According to DFT (r2SCAN), NaLa (P-3m1) has a density ρ of 3.56 g/cm³ and a cohesive energy per atom of 2.47 eV/atom.
At the r2SCAN+rVV10 level, As2Bi2Ge5Te11 (R3m) shows a density ρ of 6.73 g/cm³, a ΔE vs. competing phases of 49 meV per atom and a cohesive energy per atom of 3.02 eV/atom.
At the DFT (r2SCAN) level, beta-tungsten monoboride shows a density ρ of 15.62 g/cm³, a ΔE vs. competing phases of 15 meV per atom, a cohesive energy per atom of 7.44 eV/atom and a density of states at the Fermi energy of 0.38 per eV per atom. In the lab, WB (Cmcm) shows a density of 16 g/cm³ (β). In the lab, WB (tetragonal, I41/amd) shows a cohesive energy of 7.73 eV per atom (atomization energy from thermochemical data at 298 K).
According to r2SCAN+rVV10, the radium magnesium chloride Ra2MgCl6 (Fm-3m) has a density ρ of 4.89 g/cm³, a ΔE vs. competing phases of 5 meV per atom and a cohesive energy per atom of 4.17 eV/atom.
According to DFT (r2SCAN), the potassium vanadium bromide KVBr3 (P2_1/c) has a density ρ of 3.68 g/cm³, a ΔE vs. competing phases of -7 meV per atom and a cohesive energy per atom of 3.48 eV/atom.
According to r2SCAN+rVV10, the yttrium cadmium gold sulfide YCd2AuS4 (P-3m1) has a density ρ of 5.16 g/cm³ and a cohesive energy per atom of 4.03 eV/atom.
According to r2SCAN+rVV10, LiZnN (Pnma) has a density ρ of 4.93 g/cm³, a ΔE vs. competing phases of 42 meV per atom and a cohesive energy per atom of 3.08 eV/atom. When LiZnN (antifluorite type, F-43m) is measured, the density is 4.61 g/cm³.
According to r2SCAN+rVV10, AgI6Sb (P-31c) has a density ρ of 5.61 g/cm³, a ΔE vs. competing phases of 108 meV per atom, a cohesive energy per atom of 1.98 eV/atom and a density of states at the Fermi energy of 0.59 per eV per atom.